Task: estimate the DFT-PBEsol result for a neutral O interstitial (O_i) in ordered Hf2.5Zr1.5N (space group C2/c) (40-atom cell).
Answer: density of states within about 0.4 eV of the Fermi energy 0.830 states/eV per atom

Task: estimate the DFT-r2SCAN result for HfCrCN (space group I-4m2).
Answer: density of states within about 0.4 eV of the Fermi energy 0.241 states/eV per atom, spin polarisation of the electronic states near the Fermi level 41.88 % and largest local magnetic moment (spin contribution) 2.559 Bohr magnetons

Q: What does v2-sregTM give for a substitutional O impurity at the N site (O_N) (next to 3 Nb and 3 Ti) in Nb2Ti2CN3 (space group C2/m) (16.7% O)?
A: The density of states within about 0.4 eV of the Fermi energy is 0.364 states/eV per atom.

Task: estimate the r²SCAN+rVV10 result for CoIr2Zr (space group C2/m) (remark: doubtful: a missing or small moment may come from starting with too little spin, or none).
Answer: density of states within about 0.4 eV of the Fermi energy 0.862 states/eV per atom

Task: estimate the DFT-PBEsol result for In substituting for Si in CsCl-type CoSi (space group Pm-3m) (1 in 16).
Answer: density of states within about 0.4 eV of the Fermi energy 0.573 states/eV per atom, net spin magnetization integrated over the cell 0.000 Bohr magnetons and largest local magnetic moment (spin contribution) 0.000 Bohr magnetons

Q: What does vdW-DF-cx give for a neutral vacant Ta site (Va_Ta) in a sheet of NiPdTaTe3 (36-atom cell)?
A: The density of states within about 0.4 eV of the Fermi energy is 0.597 states/eV per atom.

Task: estimate the MS-B86bl result for Cu3Ag2 (space group P42/m).
Answer: density of states within about 0.4 eV of the Fermi energy 0.286 states/eV per atom

Q: What does r²SCAN+D3(BJ) give for MoNb2ZrS8 (space group P3m1)?
A: The density of states within about 0.4 eV of the Fermi energy is 0.415 states/eV per atom.

Task: estimate the DFT-HSE06 result for ZrV2WN2 (space group P4mm).
Answer: density of states within about 0.4 eV of the Fermi energy 0.380 states/eV per atom

Q: What does DFT-HSE06 give for Cd2Pt3 (space group C2/m)?
A: The density of states within about 0.4 eV of the Fermi energy is 0.418 states/eV per atom.

Task: estimate the DFT-r2SCAN result for a neutral Ga antisite on the Ir site (Ga_Ir) in Ga2PtIrBa (space group P4/nmm) (30-atom cell).
Answer: density of states within about 0.4 eV of the Fermi energy 0.468 states/eV per atom

Q: What does DFT-r2SCAN give for a substitutional Hf impurity at the Zr site (Hf_Zr) in InFe2Zr2 (space group P4/mbm) (1 in 12)?
A: The density of states within about 0.4 eV of the Fermi energy is 0.687 states/eV per atom, the spin polarisation of the electronic states near the Fermi level is -9.57 %, the net spin magnetization integrated over the cell is 19.02 Bohr magnetons and the largest local magnetic moment (spin contribution) is 2.189 Bohr magnetons.

Task: estimate the mBEEF result for In2Pt3 (space group P63/mmc) (remark: doubtful).
Answer: density of states within about 0.4 eV of the Fermi energy 0.213 states/eV per atom

Q: What does DFT-HSE06 give for a neutral Cr antisite on the Mn site (Cr_Mn) (site 1 of 3) in CrMn4O8 (space group C2/m) (26-atom cell) (remark: not the ground state)?
A: The density of states within about 0.4 eV of the Fermi energy is 0.000 states/eV per atom, the net spin magnetization integrated over the cell is 35 Bohr magnetons and the largest local magnetic moment (spin contribution) is 4.399 Bohr magnetons.

Q: What does DFT-r2SCAN give for a neutral vacant Ir site (Va_Ir) (14-fold site) in Ir3Ta2Mg2 (space group R-3m) (28-atom cell)?
A: The density of states within about 0.4 eV of the Fermi energy is 0.425 states/eV per atom.

Task: estimate the DFT-PBEsol result for a substitutional Cd impurity at the Pd site (Cd_Pd) (site 3 of 5) in AuPd14Mn (space group P4/mmm) (1 in 28).
Answer: density of states within about 0.4 eV of the Fermi energy 1.340 states/eV per atom, spin polarisation of the electronic states near the Fermi level 5.49 % and largest local magnetic moment (spin contribution) 3.982 Bohr magnetons

Q: What does DFT-r2SCAN give for InRu2Nb (space group I4/mmm)?
A: The density of states within about 0.4 eV of the Fermi energy is 0.232 states/eV per atom and the highest Γ-point phonon frequency of the simulation cell is 235.8 cm⁻¹.

Q: What does r²SCAN+D3(BJ) give for a substitutional Al impurity at the Ru site (Al_Ru) (site 1 of 2) in nine-layer rhombohedral RuBaO3 (1 in 6)?
A: The density of states within about 0.4 eV of the Fermi energy is 0.562 states/eV per atom.

Q: What does DFT-HSE06 give for Pt3Ge2 (space group Cmcm)?
A: The density of states within about 0.4 eV of the Fermi energy is 0.301 states/eV per atom.

Q: What does DFT-r2SCAN give for a substitutional Hf impurity at the Sc site (Hf_Sc) (next to 4 Cu, 7 Ga and 4 Sc) in Ga3Cu2Sc3 (space group Cmcm) (1 in 18)?
A: The density of states within about 0.4 eV of the Fermi energy is 0.561 states/eV per atom.

Q: What does DFT-PBEsol give for HfZr2Rh3 (space group Immm)?
A: The density of states within about 0.4 eV of the Fermi energy is 0.517 states/eV per atom.

Task: estimate the rVV10 result for a neutral S antisite on the Se site (S_Se) (site 1 of 4) in WNbS2Se2 (space group Cm) (24-atom cell).
Answer: density of states within about 0.4 eV of the Fermi energy 0.478 states/eV per atom

Task: estimate the DFT (LDA) result for a substitutional Ga impurity at the Si site (Ga_Si) in Al3FeY3Si2 (space group P-62m) (1 in 6).
Answer: density of states within about 0.4 eV of the Fermi energy 0.571 states/eV per atom

Task: estimate the DFT-PBEsol result for GaAgSe2 (space group Ama2).
Answer: density of states within about 0.4 eV of the Fermi energy 0.168 states/eV per atom